With r²SCAN0, we obtain for half-Heusler CoHfSb a volume of the unit cell (12 atoms) of 214.4 Å³ and a volume per atom of 17.87 Å³. Calculations on Si$_{2}$GeSn (R3m, No. 160) with PET-OMat-S (machine-learned potential) yield a unit-cell volume (hexagonal axes) of 296.8 Å³ and a number of atoms in the cell of 12. Calculations on Cr$_{2}$NbSe$_{5}$S (Cm, No. 8) with rev-vdW-DF2 yield a volume of the conventional unit cell of 361.2 Å³ and a number of formula units Z of 2. Calculations on hexagonal MnNiGe (P63/mmc) with r²SCAN+rVV10 yield a unit cell volume of 77.04 Å³ and a number of atoms in the cell of 6.